Computed values

r2SCAN run on CaMg2Zn9 (R-3m) finished: v_F,rms = 0.79 ×10⁶ m/s, electron–phonon coupling-weighted log-average phonon energy ħω_log = 15 meV, α²F(ω)/ω-weighted RMS phonon energy = 18 meV, EPC constant λ × second moment of the phonon energy ⟨ω²⟩ = 110 meV², phonon energy ħω where cumulative λ(ω) reaches λ/2 = 15 meV, phonon cutoff energy = 33 meV
r2SCAN run on TaW (P21/m) finished: v_F,rms = 0.68 ×10⁶ m/s, electron–phonon coupling-weighted log-average phonon energy ħω_log = 15 meV, α²F(ω)/ω-weighted RMS phonon energy = 18 meV, EPC constant λ × second moment of the phonon energy ⟨ω²⟩ = 130 meV², phonon energy ħω where cumulative λ(ω) reaches λ/2 = 18 meV, phonon cutoff energy = 26 meV
r2SCAN run on PtSi (Cmcm) finished: v_F,rms = 0.67 ×10⁶ m/s, electron–phonon coupling-weighted log-average phonon energy ħω_log = 14 meV, α²F(ω)/ω-weighted RMS phonon energy = 24 meV, EPC constant λ × second moment of the phonon energy ⟨ω²⟩ = 270 meV², phonon energy ħω where cumulative λ(ω) reaches λ/2 = 12 meV, phonon cutoff energy = 54 meV